According to r2SCAN, Pt$_4$AuInP (P4/mmm) has a unit-cell volume of 113.0 Å³ and a number of formula units Z of 1.
According to MACE-MPA-0 (machine-learned potential), SrZr$_3$O$_6$ (P4/mmm) has a unit-cell volume of 144.6 Å³ and a number of formula units Z of 1.
At the HSE06 level, Y$_2$TiHf$_3$Ir$_6$ (Immm) shows a unit-cell volume of 423.0 Å³ and a number of atoms in the cell of 24.
According to r2SCAN, InSb$_2$O$_4$Br (P4/mmm) has a unit-cell volume (Z = 1) of 126.7 Å³.